We ran DFT-r2SCAN on HgAg2SiS4 in I-42m and found that its total magnetic moment is 0.00 μB/formula unit.
When AuPdY3 in Pmc21 is calculated with DFT-r2SCAN, the net magnetic moment is 0.00 μB/formula unit.
We ran r²SCAN+rVV10 on K3Ag2Te6 in I4/mmm and found that its total spin moment per formula unit is 0.00 μB.
We ran r²SCAN+rVV10 on A-type Y2O3 in P-3m1 and found that its total spin moment is 0.00 μB/formula unit.
We ran DFT-HSE06 on W6Ta2Sc5LiRb2O32 in P2 and found that its magnetic moment per formula unit is 0.00 μB.
We ran DFT-r2SCAN on In2GeO2 in P2/m and found that its magnetic moment is 0.00 μB/formula unit.
When Pd2S3 in Pmmn is calculated with rev-vdW-DF2, the magnetic moment per formula unit is 0.00 μB.
When BiYSb2O8 in C2 is calculated with DFT-r2SCAN, the magnetic moment is 0.00 μB per formula unit.
When Li2IrPt in Imm2 is calculated with DFT-r2SCAN, the total spin moment per formula unit is 0.00 μB.
We ran DFT-r2SCAN on L12 Au3Ag and found that its magnetic moment per formula unit is 0.00 μB.
When Fe2Ni3Al3 in Amm2 is calculated with DFT (LDA) (remark: another spin order may be lower), the net moment is 3.08 μB/formula unit.
We ran DFT (LDA) on Ag32NbY31 in Im-3m (remark: the magnetic order is undecided) and found that its magnetic moment is 2.27 μB/formula unit.